According to PBE, Sn2InCuO6 (R3) has a unit-cell volume (hexagonal axes) of 388.8 Å³, a number of formula units Z of 3 and a volume per atom of 12.96 Å³. At the r²SCAN level, Co6NiMnB4 (Amm2) shows a unit-cell volume of 210.4 Å³, a number of atoms in the cell of 24 and a volume per atom of 8.768 Å³. At the SevenNet-0+D3(BJ) (machine-learned potential) level, BaAl2O4 (P6322) shows a unit-cell volume (Z = 2) of 211.1 Å³ and a volume per atom of 15.08 Å³. At the PBE level, CrNbO4 (I-4m2) shows a unit-cell volume (12 atoms) of 146.5 Å³. According to PBE, BiTeI (bismuth tellurium iodide) (P3m1) has a unit-cell volume (3 atoms) of 128.8 Å³. At the SevenNet-l3i5 (machine-learned potential) level, CaZrNb2O8 (I-4m2) shows a unit-cell volume of 344.8 Å³, a number of formula units Z of 2 and a volume per atom of 14.37 Å³. At the r²SCAN level, BaLaIn (P4/nmm) shows a unit-cell volume of 247.4 Å³ and a number of formula units Z of 2. According to PBEsol, IrRu2Sc3 (P4/mmm) has a unit-cell volume of 95.62 Å³, a number of formula units Z of 1 and a volume per atom of 15.94 Å³. According to r²SCAN, Ni4MnMg (F-43m) has a unit-cell volume of 297.4 Å³ and a number of formula units Z of 4. According to r2SCAN+rVV10, Cs3Ge3BrCl8 (Pmn21) has a unit-cell volume (30 atoms) of 936.6 Å³. According to rev-vdW-DF2, NbMnI6 (P-31m) has a unit-cell volume (Z = 1) of 280.0 Å³ and a volume per atom of 35.00 Å³. According to PBEsol, Zn3MgCu4Au (Fmm2) has a unit-cell volume of 482.1 Å³ and a number of atoms in the cell of 36.